Cs2EuCl5 (Pnma) / r2SCAN+rVV10 / energy above the hull (EAH) 12 meV/atom / energy of cohesion 3.72 eV/atom / ρ 3.67 g/cc
K2 N4 O12 Pd1 (P2₁/c) / r2SCAN meta-GGA / energy above the hull (EAH) 0.0 meV/atom / energy of cohesion 3.83 eV/atom / ρ 2.44 g/cc
F1 O1 Pr1 (R3̄m) / r2SCAN meta-GGA (remark: 4f levels left out) / energy above the hull (EAH) 0.0 meV/atom / ρ 6.31 g/cc [observed: F1 O1 Pr1 (phase not stated): density = 6.4 g/cm³]
Rb3 Sc3 Se8 U1 (R3̄m) / r2SCAN+rVV10 / energy above the hull (EAH) 4 meV/atom / energy of cohesion 4.65 eV/atom / ρ 4.75 g/cc / formation energy E_f calculated with spin–orbit coupling (SOC) -1.805 eV/atom
Al1 Au1 Te2 (Ibam) / r2SCAN+rVV10 / energy above the hull (EAH) 7 meV/atom / energy of cohesion 3.48 eV/atom / ρ 6.80 g/cc / formation energy E_f calculated with spin–orbit coupling (SOC) -0.318 eV/atom
Fr2AgAlF6 (Fm-3m) / r2SCAN meta-GGA / energy above the hull (EAH) 0.0 meV/atom / ρ 6.74 g/cc / formation energy E_f calculated with spin–orbit coupling (SOC) -3.007 eV/atom
Br2 O4 Rb5 Sb1 (Amm2) / r2SCAN+rVV10 / energy above the hull (EAH) 67 meV/atom / energy of cohesion 3.53 eV/atom / ρ 4.00 g/cc / formation energy E_f calculated with spin–orbit coupling (SOC) -1.753 eV/atom
La3 S6 Sc1 (P2₁/m) / r2SCAN+rVV10 / energy above the hull (EAH) 57 meV/atom / energy of cohesion 5.96 eV/atom / ρ 4.39 g/cc
Cl4 Cs3 Np1 O2 (C2/c) / r2SCAN+U / energy above the hull (EAH) 0.0 meV/atom / ρ 4.12 g/cc
Np2O2Te (I4/mmm) / r2SCAN meta-GGA / energy above the hull (EAH) 0.0 meV/atom / energy of cohesion 6.27 eV/atom / ρ 10.11 g/cc / formation energy E_f calculated with spin–orbit coupling (SOC) -2.858 eV/atom
C₁₀H₁₄O₅ (Cc) / r2SCAN+rVV10 / energy above the hull (EAH) 179 meV/atom / energy of cohesion 4.70 eV/atom / ρ 1.51 g/cc
Sr2Cu2TeO6Br2 (P21/c) / r2SCAN+U / energy above the hull (EAH) 0.0 meV/atom / ρ 4.93 g/cc / formation energy E_f calculated with spin–orbit coupling (SOC) -1.773 eV/atom
Br5 Na3 Rb2 (C2/m) / r2SCAN+rVV10 / energy above the hull (EAH) 24 meV/atom / energy of cohesion 3.10 eV/atom / ρ 3.35 g/cc
Hg2PBr (Pmma) / r2SCAN+rVV10 / energy above the hull (EAH) 22 meV/atom / energy of cohesion 1.88 eV/atom / ρ 7.47 g/cc / formation energy E_f calculated with spin–orbit coupling (SOC) -0.271 eV/atom
Rb2 S3 Si1 (C2/m) / r2SCAN+rVV10 / energy above the hull (EAH) 0.0 meV/atom / energy of cohesion 3.94 eV/atom / ρ 2.82 g/cc
Ag2 Cl6 Pt1 (R3̄) / r2SCAN+rVV10 / energy above the hull (EAH) 0.0 meV/atom / energy of cohesion 2.98 eV/atom / ρ 5.20 g/cc / formation energy E_f calculated with spin–orbit coupling (SOC) -0.724 eV/atom [observed: Ag2 Cl6 Pt1 (Fm-3m): formation enthalpy = -527 kJ/mol (single crystal, 298 K)]